compound; space group; functional; volume [Å³ per atom]
PaYBa2O6; Fm-3m; r²SCAN; 17.0